Simulation summary

Q: What does r2SCAN+rVV10 give for Sn1 Te2 [R-3m, rhombohedral]?
A: The density of states at the Fermi level is 0.31 per eV per atom.

Q: What does r2SCAN meta-GGA give for Au4 Ca3 Mg1 [P4/mmm, tetragonal]?
A: The density of states at the Fermi level is 0.56 per eV per atom.

Q: What does r2SCAN meta-GGA give for Ca6In5 [Immm]?
A: The density of states at the Fermi level is 0.52 per eV per atom.

Q: What does r2SCAN meta-GGA give for Pt9CuSb2 [P4/mmm]?
A: The density of states at the Fermi level is 0.50 per eV per atom.

Q: What does r2SCAN+rVV10 give for Cu1 Te4 Ti2 [Fd-3m, cubic]?
A: The density of states at the Fermi level is 0.50 per eV per atom.

Task: estimate the r2SCAN meta-GGA result for Na3 Np1 S6 U2 [C2/m, monoclinic].
Answer: density of states at the Fermi level 0.085 per eV per atom

Task: estimate the r2SCAN meta-GGA result for ordered Ag3In1.5Al0.5 [P21/m, monoclinic].
Answer: density of states at the Fermi level 0.30 per eV per atom

Q: What does r2SCAN+U give for Sr3Ta2MoO9 [P-3m1]?
A: The density of states at the Fermi level is 0.12 per eV per atom.

Q: What does r2SCAN+rVV10 give for Ag1 Ba2 Te1 [Cmcm, orthorhombic]?
A: The density of states at the Fermi level is 0.72 per eV per atom.

Q: What does r2SCAN meta-GGA give for Pd5 Sb1 Te1 [P4/mmm, tetragonal]?
A: The density of states at the Fermi level is 0.57 per eV per atom.

Task: estimate the r2SCAN meta-GGA result for Nb2 Pd6 Pt1 [C2/m, monoclinic].
Answer: density of states at the Fermi level 0.54 per eV per atom

Task: estimate the r2SCAN meta-GGA result for Al2 C1 Fe2 Y1 [P4/mmm, tetragonal].
Answer: density of states at the Fermi level 0.40 per eV per atom

Task: estimate the r2SCAN meta-GGA result for Sc1 Y2 Zn6 [P6/mmm, hexagonal].
Answer: density of states at the Fermi level 0.56 per eV per atom

Q: What does r2SCAN meta-GGA give for Ag9 Ca2 Sr1 [R-3m, rhombohedral]?
A: The density of states at the Fermi level is 0.32 per eV per atom.

Q: What does r2SCAN meta-GGA give for Co2 Rb1 Se3 [Cmcm, orthorhombic]?
A: The density of states at the Fermi level is 0.18 per eV per atom.

Q: What does r2SCAN meta-GGA give for Au4 Ba3 La1 [Pm, monoclinic]?
A: The density of states at the Fermi level is 0.72 per eV per atom.

Task: estimate the r2SCAN meta-GGA result for Ca1 Ge2 Rh3 [P6/mmm, hexagonal].
Answer: density of states at the Fermi level 0.36 per eV per atom

Task: estimate the r2SCAN+rVV10 result for Ga1 Ni3 Te2 [P63/mmc, hexagonal].
Answer: density of states at the Fermi level 0.61 per eV per atom

Task: estimate the r2SCAN meta-GGA result for Co2 Pd1 Zr2 [P4/mbm, tetragonal].
Answer: density of states at the Fermi level 0.60 per eV per atom

Q: What does r2SCAN meta-GGA give for Cr4 Ga1 Se8 Zn1 [F-43m, cubic]?
A: The density of states at the Fermi level is 0.38 per eV per atom.

Q: What does r2SCAN meta-GGA give for Sb1 Ti3 [Pmmn, orthorhombic]?
A: The density of states at the Fermi level is 0.77 per eV per atom.

Task: estimate the r2SCAN meta-GGA result for Cr1 Ti2 [I4/mmm, tetragonal].
Answer: density of states at the Fermi level 0.56 per eV per atom

Task: estimate the r2SCAN meta-GGA result for Sr2Pt3CuAl4 [P-4m2].
Answer: density of states at the Fermi level 0.48 per eV per atom

Task: estimate the r2SCAN meta-GGA result for Al3 Fe1 Ge2 La3 [P-62m, hexagonal].
Answer: density of states at the Fermi level 0.18 per eV per atom

Task: estimate the r2SCAN meta-GGA result for As1 Cr1 Zr1 [P-62m, hexagonal].
Answer: density of states at the Fermi level 0.66 per eV per atom

Q: What does r2SCAN meta-GGA give for Mo3 Si4 Ti2 [Pnma, orthorhombic]?
A: The density of states at the Fermi level is 0.59 per eV per atom.

Q: What does r2SCAN meta-GGA give for Hg3 Os1 Sc4 [P4/mmm, tetragonal]?
A: The density of states at the Fermi level is 0.64 per eV per atom.

Task: estimate the r2SCAN meta-GGA result for Ge6 Tb4 Zn5 [Cmc21, orthorhombic].
Answer: density of states at the Fermi level 0.23 per eV per atom

Q: What does r2SCAN+rVV10 give for Nb1 Se6 Ti2 [C2/m, monoclinic]?
A: The density of states at the Fermi level is 0.39 per eV per atom.

Q: What does r2SCAN meta-GGA give for MnAu4In [P4/mmm]?
A: The density of states at the Fermi level is 0.29 per eV per atom.

Task: estimate the r2SCAN meta-GGA result for Ca2 In1 [Pnma, orthorhombic].
Answer: density of states at the Fermi level 0.65 per eV per atom

Task: estimate the r2SCAN+rVV10 result for TiNb2Se4S2 [R3m].
Answer: density of states at the Fermi level 0.32 per eV per atom